Computed values

According to r²SCAN+rVV10, Rb2AcPaTe4 (P2/m) has an energy above hull of 30 meV/atom, a cohesive energy of 4.23 eV/atom, a states at Fermi level of 0.29 per eV per atom, an unenhanced Sommerfeld coefficient of 5.52 mJ/(mol K²), a density of 5.83 g/cm³ and a formation energy with spin-orbit coupling of -1.418 eV/atom.
At the DFT-r2SCAN level, Ca2Pd6Sn (P-3m1) shows an energy above hull of 60 meV/atom, a cohesive energy of 4.17 eV/atom, a states at Fermi level of 0.32 per eV per atom, an unenhanced Sommerfeld coefficient of 6.75 mJ/(mol K²), a density of 8.15 g/cm³ and a formation energy with spin-orbit coupling of -0.604 eV/atom.